First-principles data

r2SCAN, of the electrons alone, at long wavelengths run on NaGeSi2As3 [P63] finished: birefringence δ = 0.071, refractive index (RI) = 4.104
PBEsol, on the structure from r2SCAN, of the electrons alone, at long wavelengths run on LaO(O2) [Cmcm] finished: birefringence δ = 1.150, refractive index (RI) = 2.921
r2SCANh, of the electrons alone, at long wavelengths run on thortveitite-type magnesium pyroarsenate finished: birefringence δ = 0.045, refractive index (RI) = 1.696
r2SCAN0, of the electrons alone, at long wavelengths run on PbTaF7 [P21/m] finished: birefringence δ = 0.028, refractive index (RI) = 1.627
HSE06, of the electrons alone, at long wavelengths run on MgMo2O6 [P21/c] finished: birefringence δ = 0.255, refractive index (RI) = 2.429
r2SCANh, of the electrons alone, at long wavelengths run on BaGa2O4 [P63] finished: birefringence δ = 0.024, refractive index (RI) = 1.766
r2SCAN, of the electrons alone, at long wavelengths run on Ba4Ta2O9 [P-3c1] finished: birefringence δ = 0.080, refractive index (RI) = 1.949
r2SCAN0, of the electrons alone, at long wavelengths run on strontium dialuminate [C2/c] finished: birefringence δ = 0.031, refractive index (RI) = 1.588 [observed: refractive index = 1.64 (at 589 nm, greatest principal value)]
r2SCAN, of the electrons alone, at long wavelengths run on LiGaS2 [Pna21] finished: birefringence δ = 0.041, refractive index (RI) = 2.131